* MnBi (P63/mmc): DFT (PBEsol) cell volume (4 atoms) 86.73 Å³
* CrFeB8 (No. 14): DFT (r2SCAN) cell volume (Z = 2) 146.0 Å³, volume per atom 7.300 Å³
* TiNbCl6 (No. 225): DFT (PBEsol) cell volume (32 atoms) 864.5 Å³
* TmVO3 (No. 62): r2SCAN+U cell volume 217.8 Å³, number of formula units Z 4
* GaIn3PAs3 (Pmm2): DFT (r2SCAN) cell volume 209.9 Å³, number of formula units Z 1
* Mg2HfTiO6 (Fm-3m): TPSS cell volume 491.1 Å³, number of formula units Z 4, volume per atom 12.28 Å³
* Sr2PbTiO6 (No. 225): DFT (r2SCAN) cell volume 539.3 Å³, number of atoms in the cell 40, volume per atom 13.48 Å³
* NbWO5 (No. 107): PET-MAD-S 1.6 (machine-learned potential) cell volume 256.3 Å³, number of atoms in the cell 14
* Y4Se3 (Cmmm): DFT (r2SCAN) cell volume 364.1 Å³, number of formula units Z 2
* HfTa2Ru (No. 71): DFT (r2SCAN) cell volume (Z = 2) 140.0 Å³
* KLa5C2Cl10 (No. 14): r2SCAN+rVV10 cell volume 1898 Å³, number of atoms in the cell 72
* RbBaH3 (No. 148): r2SCAN+rVV10 cell volume (hexagonal axes) 764.1 Å³, number of atoms in the cell 30, volume per atom 25.47 Å³
* C15 CaAl2 (Fd-3m): DFT (PBEsol) cell volume 502.3 Å³, number of atoms in the cell 24
* zinc blende VS: DFT (PBEsol) cell volume (Z = 4) 148.3 Å³
* Ba2TiSnO6 (No. 123): MACE-MPA-0+D3(BJ) (machine-learned potential) cell volume (10 atoms) 135.6 Å³
* MgGeAs2 (No. 92): r2SCAN+rVV10 cell volume (Z = 4) 409.0 Å³
* CaH2 (Fm-3m): mBEEF cell volume (Z = 4) 167.7 Å³
* VO(PO4) (No. 85): r2SCAN+D4 cell volume 155.1 Å³, number of formula units Z 2
* gersdorffite-P213 (NiAsS): DFT (r2SCAN) cell volume (Z = 4) 182.9 Å³
* Sr3Pd2As2 (No. 44): DFT (r2SCAN) cell volume (Z = 2) 366.9 Å³, volume per atom 26.21 Å³
* CaPbSn2O6 (No. 25): DFT (r2SCAN) cell volume 135.0 Å³, number of atoms in the cell 10
* Li3AcSb2 (No. 164): hybrid DFT (HSE06) cell volume 145.6 Å³, number of atoms in the cell 6
* Mg3W2N6 (No. 139): DFT (PBEsol) cell volume 263.9 Å³, number of atoms in the cell 22
* Li2BeO2 (No. 15): DFT (r2SCAN) cell volume 153.6 Å³, number of atoms in the cell 20
* V2Se3SH2 (No. 8): HSE06+D3 cell volume (Z = 4) 462.5 Å³, volume per atom 14.45 Å³
* Zn3Ga (No. 139): TM cell volume 116.6 Å³, number of formula units Z 2
* NaGaO2 (No. 123): PBE+rVV10L cell volume 40.61 Å³, number of atoms in the cell 4
* Ba3Tb2P4S16 (No. 60): DFT (PBE) cell volume (Z = 4) 2597 Å³
* Ag2CdTeI2 (No. 31): r2SCAN+rVV10 cell volume 414.7 Å³, number of formula units Z 2
* Cd4ZnTe5 (No. 8): DFT (PBEsol) cell volume 650.9 Å³, number of formula units Z 2
* MnFeGe (No. 164): DFT (r2SCAN) cell volume 78.72 Å³, number of atoms in the cell 6, volume per atom 13.12 Å³
* KScO2 (No. 129): r2SCAN-L cell volume (Z = 2) 131.9 Å³